Calculated properties

r2SCAN+rVV10 gives GeAsTe (Pnna) a V$_{zz}$ at the As nucleus of -14.0 ×10²¹ V/m², an EFG asymmetry parameter η at the As site of 0.45, an absolute value of the nuclear quadrupole coupling constant of arsenic of 105 MHz, a maximum arsenic nuclear quadrupole resonance (NQR) frequency of 54.3 MHz, a V$_{zz}$ at the Te nucleus of -56.8 ×10²¹ V/m² and an EFG asymmetry parameter η at the Te site of 0.28.

DFT (r2SCAN) gives Y$_{3}$Mg$_{3}$Pt$_{2}$Ag (P$\bar{6}$2m) a V$_{zz}$ at the Ag nucleus of 2.87 ×10²¹ V/m² and an EFG asymmetry parameter η at the Ag site of 0.00.

DFT (r2SCAN) gives HgWO3F2 (P21/m) a V$_{zz}$ at the W nucleus of 9.51 ×10²¹ V/m², an EFG asymmetry parameter η at the W site of 0.27, a V$_{zz}$ at the F nucleus of 8.52 ×10²¹ V/m² and an EFG asymmetry parameter η at the F site of 0.45.

r2SCAN+rVV10 predicts that triclinic Br6 Cs1 I2 Tl1 (#2) has a V$_{zz}$ at the Cs nucleus of 4.79 ×10²¹ V/m², an EFG asymmetry parameter η at the Cs site of 0.71, an absolute value of the nuclear quadrupole coupling constant of cesium of 0.397 MHz, a maximum cesium nuclear quadrupole resonance (NQR) frequency of 0.081 MHz, a V$_{zz}$ at the Tl nucleus of -37.1 ×10²¹ V/m² and an EFG asymmetry parameter η at the Tl site of 0.26.

r2SCAN+U predicts that RbIn$_{2}$PuBr$_{6}$ (R3) has a V$_{zz}$ at the Rb nucleus of 1.97 ×10²¹ V/m², an EFG asymmetry parameter η at the Rb site of 0.26, an absolute value of the nuclear quadrupole coupling constant of rubidium of 6.35 MHz and a maximum rubidium nuclear quadrupole resonance (NQR) frequency of 3.21 MHz.

r2SCAN+U gives KMnCl$_{3}$·2H$_{2}$O (P$\bar{1}$) a V$_{zz}$ at the K nucleus of 0.83 ×10²¹ V/m², an EFG asymmetry parameter η at the K site of 0.79, an absolute value of the nuclear quadrupole coupling constant of potassium of 1.22 MHz, a maximum potassium nuclear quadrupole resonance (NQR) frequency of 0.668 MHz, a V$_{zz}$ at the Mn nucleus of -1.68 ×10²¹ V/m² and an EFG asymmetry parameter η at the Mn site of 0.34.

DFT (r2SCAN) predicts that tetragonal Co2 Mg1 Ti1 (#123) has a V$_{zz}$ at the Mg nucleus of -0.16 ×10²¹ V/m², an EFG asymmetry parameter η at the Mg site of 0.00, an absolute value of the nuclear quadrupole coupling constant of magnesium of 0.769 MHz, a maximum magnesium nuclear quadrupole resonance (NQR) frequency of 0.231 MHz, a V$_{zz}$ at the Ti nucleus of 2.86 ×10²¹ V/m² and an EFG asymmetry parameter η at the Ti site of 0.00.

DFT (r2SCAN) predicts that Sr$_{2}$RhIrZn$_{6}$ (R$\bar{3}$m) has a V$_{zz}$ at the Sr nucleus of 0.06 ×10²¹ V/m², an absolute value of the nuclear quadrupole coupling constant of strontium of 0.417 MHz, a maximum strontium nuclear quadrupole resonance (NQR) frequency of 0.070 MHz, a V$_{zz}$ at the Rh nucleus of 2.12 ×10²¹ V/m² and an EFG asymmetry parameter η at the Rh site of 0.00.

DFT (r2SCAN) predicts that YMoGe$_{3}$ (P6$_{3}$/mmc) has a V$_{zz}$ at the Y nucleus of -1.13 ×10²¹ V/m², an EFG asymmetry parameter η at the Y site of 0.00, a V$_{zz}$ at the Mo nucleus of -4.32 ×10²¹ V/m², an EFG asymmetry parameter η at the Mo site of 0.00, an absolute value of the nuclear quadrupole coupling constant of molybdenum of 2.30 MHz and a maximum molybdenum nuclear quadrupole resonance (NQR) frequency of 0.689 MHz.

DFT (r2SCAN) predicts that Sr$_{2}$AgSn$_{2}$ (C2/m) has a V$_{zz}$ at the Ag nucleus of 7.24 ×10²¹ V/m² and an EFG asymmetry parameter η at the Ag site of 0.32.

DFT (r2SCAN) gives Au5Sb (P4/mmm) a V$_{zz}$ at the Sb nucleus of -8.03 ×10²¹ V/m², an EFG asymmetry parameter η at the Sb site of 0.00, an absolute value of the nuclear quadrupole coupling constant of antimony of 105 MHz and a maximum antimony nuclear quadrupole resonance (NQR) frequency of 31.6 MHz.

DFT (r2SCAN) predicts that Hf$_{2}$Rh$_{2}$Au (P4/mbm) has a V$_{zz}$ at the Hf nucleus of 15.1 ×10²¹ V/m², an EFG asymmetry parameter η at the Hf site of 0.38, an absolute value of the nuclear quadrupole coupling constant of hafnium of 1227 MHz, a maximum hafnium nuclear quadrupole resonance (NQR) frequency of 259 MHz, a V$_{zz}$ at the Rh nucleus of 8.93 ×10²¹ V/m² and an EFG asymmetry parameter η at the Rh site of 0.39.

DFT (r2SCAN) gives Li$_{2}$Sn(OH)$_{6}$·2H$_{2}$O (P2$_{1}$/c) a V$_{zz}$ at the Li nucleus of 0.075 ×10²¹ V/m², an EFG asymmetry parameter η at the Li site of 0.94, an absolute value of the nuclear quadrupole coupling constant of lithium of 0.072 MHz, a maximum lithium nuclear quadrupole resonance (NQR) frequency of 0.041 MHz, a V$_{zz}$ at the Sn nucleus of 3.53 ×10²¹ V/m² and an EFG asymmetry parameter η at the Sn site of 0.55.

DFT (r2SCAN) gives LaScSn (P4/nmm) a V$_{zz}$ at the La nucleus of 1.70 ×10²¹ V/m², an EFG asymmetry parameter η at the La site of 0.00, an absolute value of the nuclear quadrupole coupling constant of lanthanum of 8.47 MHz, a maximum lanthanum nuclear quadrupole resonance (NQR) frequency of 1.81 MHz, a V$_{zz}$ at the Sc nucleus of 0.03 ×10²¹ V/m² and a V$_{zz}$ at the Sn nucleus of 1.39 ×10²¹ V/m².

DFT (r2SCAN) predicts that cubic Ag1 N1 Ti3 (#221) has a V$_{zz}$ at the N nucleus of 0.02 ×10²¹ V/m².

r2SCAN+rVV10 gives Sr$_{4}$OBr$_{6}$ (P6$_{3}$mc) a V$_{zz}$ at the O nucleus of 0.47 ×10²¹ V/m², an EFG asymmetry parameter η at the O site of 0.00, an absolute value of the nuclear quadrupole coupling constant of oxygen of 0.290 MHz and a maximum oxygen nuclear quadrupole resonance (NQR) frequency of 0.087 MHz.